DFT results

- LiBePO4 (I-4): r2SCAN0 theoretical E$_{g}$^dir 10.42 eV, mass per unit volume 2.74 g/cm³, decomposition energy (negative if stable) 14 meV/atom
- CNSeCl (Pnma): r2SCAN+D4 mass per unit volume 2.62 g/cm³, decomposition energy (negative if stable) 484 meV/atom
- Cs2SnBr3Cl3 (Fmm2): PET-OMat-S (machine-learned potential) transverse acoustic velocity v$_{T}$ in polycrystalline form 1.061 km s⁻¹, elastic Debye temperature θ$_{D}$ 105.5 K
- ThPa$_{3}$Co$_{4}$Sn$_{4}$ (I-42m): r2SCAN meta-GGA resistivity ρ at 300 K 189.3 μΩ·cm
- CrIr$_{3}$ZnGa (P4/nmm): r2SCAN meta-GGA bulk modulus K 245 GPa
- RuPdGa$_{2}$ (Fm-3m): r2SCAN meta-GGA average volume per atom 13.9 Å^3/atom
- BaSr$_{2}$Ca (P4/mmm): r2SCAN meta-GGA average volume per atom 55.5 Å^3/atom
- In2GaNAs2 (P3m1), at 4.5 GPa: PET-OMAD-S (machine-learned potential) average volume per atom 20.9 Å^3/atom
- NaInSe$_{2}$ (R-3m), same cell size and shape as NaInS$_{2}$: DFT-LDA electron effective mass m* 0.30 m₀
- GdCu (Pm-3m): DFT (PBE) mass per unit volume 8.46 g/cm³, decomposition energy (negative if stable) 15 meV/atom, E$_{coh}$ 3.83 eV per atom, DOS at E$_{F}$ 0.62 per eV per atom
- CsLiS (P4/nmm): r2SCANh theoretical E$_{g}$^dir 3.54 eV, mass per unit volume 3.66 g/cm³, decomposition energy (negative if stable) -12 meV/atom
- ThOs$_{2}$SiC (Cmcm): r2SCAN, from the optical spectrum Drude plasma frequency 3.01 eV